Computed values

Crystal  Symmetry  Functional  Remark  Result
Mn₃Ag₃O₄  R3̄m  GGA-PBEsol  not the ground state  magnetic moment 13.96 μB per formula unit
AuGeF₆  P1̄  r2SCAN+rVV10  -  total spin moment per formula unit 0.00 μB
Ta3Cr8Al  P3m1  GGA-PBE  -  magnetic moment per formula unit 0.00 μB
PtSnO  P4/nmm  r2SCAN+rVV10  -  magnetic moment per formula unit 0.00 μB
Ag₂CuSbTe₄  I4̄2m  HSEsol  -  magnetic moment 0.00 μB/formula unit
aluminum oxybromide  Pmmn  r2SCAN+D4  -  net magnetic moment 0.00 μB per formula unit
KMnBr₃  Pnma  r²SCAN  -  magnetic moment per formula unit 0.00 μB
CsCu3Se2  C2/m  r²SCAN  -  net magnetisation 0.00 μB per formula unit
TiSiB  Pmmm  r²SCAN  -  net magnetisation 0.00 μB per formula unit
Ca₂Pb₃O₈  R3̄m  r²SCAN  -  magnetic moment per formula unit 0.00 μB
Ba₄Ga₃Ge  Pmm2  r²SCAN  -  net magnetic moment 0.00 μB/formula unit
TiIrSi  Pnma  GGA-PBE  -  magnetic moment 0.00 μB/formula unit